CsSnF3 (space group R3c) was studied in the Bethe-Salpeter equation (on r²SCAN's bands), where its S1 exciton binding energy (BSE) equals 0.974 eV, its splitting between the lowest singlet and the lowest bright exciton equals 0.000 meV, its total oscillator strength f_tot of the first bright exciton equals 5.79 per nm³ and its ΔEST equals 988.7 meV.
Within the Bethe-Salpeter equation (on r²SCAN's bands), Li4Mg3In4Cl14 (space group Cmmm) is found to have a S1 exciton binding energy (BSE) of 0.571 eV, a splitting between the lowest singlet and the lowest bright exciton of 0.000 meV, an offset above S1 of the lowest singlet exciton that is not optically dark of 0.000 meV, a total oscillator strength f_tot of the first bright exciton of 0.61 per nm³ and an oscillator strength of the first bright exciton along its strongest polarization direction of 1.8 per nm³.
Within the Bethe-Salpeter equation (on r²SCAN's bands), NH4Cl3 (space group R3m) is found to have a S1 exciton binding energy (BSE) of 2.512 eV, a splitting between the lowest singlet and the lowest bright exciton of 1592 meV, an offset above S1 of the lowest singlet exciton that is not optically dark of 1492 meV and a ΔEST of 710.5 meV.
Within the Bethe-Salpeter equation (on r²SCAN's bands), YSbBr6 (space group C2) is found to have a S1 exciton binding energy (BSE) of 0.658 eV, a splitting between the lowest singlet and the lowest bright exciton of 0.000 meV, a total oscillator strength f_tot of the first bright exciton of 2.29 per nm³, an oscillator strength of the first bright exciton along its strongest polarization direction of 6.9 per nm³ and a ΔEST of 838.7 meV.